{"compound": "Ca₃VN₃", "space_group": "Cmcm", "method": "r²SCAN + SOC", "remark": "The undoped crystal's own electrons and holes change the coefficient by 10 μV/K or more up to 10¹⁹ per cm³ at 900 K, and the second set's often at heavier doping and lower temperature too. Those values hang on the gap, and on giving electrons and holes the same relaxation time. r2SCAN usually makes a gap too narrow. HSE06 gives these bands a gap of 1.89 eV", "Seebeck tensor component Saa at 600 K without doping [μV K⁻¹]": -985, "Seebeck tensor component Saa at 900 K without doping [μV K⁻¹]": -708, "thermopower S (undoped, b direction, 600 K) [μV K⁻¹]": -970, "thermopower S (undoped, b direction, 900 K) [μV K⁻¹]": -686, "intrinsic Scc(600 K) [μV K⁻¹]": 319, "intrinsic Scc(900 K) [μV K⁻¹]": 212}
{"compound": "Ba₄PdO₆", "space_group": "R-3c", "method": "r²SCAN + SOC", "Seebeck tensor component Saa at 900 K without doping [μV K⁻¹]": 369, "intrinsic Scc(900 K) [μV K⁻¹]": 515}
{"compound": "CdAlBiTe", "space_group": "R3m", "method": "r²SCAN + SOC", "remark": "The undoped crystal's own electrons and holes change the coefficient by 10 μV/K or more up to 10¹⁸ per cm³ at 300 K, up to 10¹⁹ at 600 K and up to 10¹⁹ at 900 K, and the second set's often at heavier doping and lower temperature too. Those values, of which some even have their sign reversed, hang on the gap, and on giving electrons and holes the same relaxation time. r2SCAN can close a real gap. HSE06 gives these bands a gap of 0.08 eV", "Seebeck tensor component Saa at 300 K without doping [μV K⁻¹]": -23, "Seebeck tensor component Saa at 600 K without doping [μV K⁻¹]": -35, "Seebeck tensor component Saa at 900 K without doping [μV K⁻¹]": -44, "intrinsic Scc(300 K) [μV K⁻¹]": -97, "intrinsic Scc(600 K) [μV K⁻¹]": -101, "intrinsic Scc(900 K) [μV K⁻¹]": -95}
{"compound": "AgPdRhO₄", "space_group": "Imma", "method": "r²SCAN + SOC", "remark": "The undoped crystal's own electrons and holes change the coefficient by 10 μV/K or more up to 10¹⁸ per cm³ at 300 K, up to 10²⁰ at 600 K and up to 10²¹ at 900 K, and the second set's often at heavier doping and lower temperature too. Those values, of which some even have their sign reversed, hang on the gap, and on giving electrons and holes the same relaxation time. r2SCAN usually makes a gap too narrow. HSE06 gives these bands a gap of 1.21 eV", "intrinsic Seebeck coefficient at 300 K [μV K⁻¹]": -220, "intrinsic Seebeck coefficient at 600 K [μV K⁻¹]": -175, "intrinsic Seebeck coefficient at 900 K [μV K⁻¹]": -138}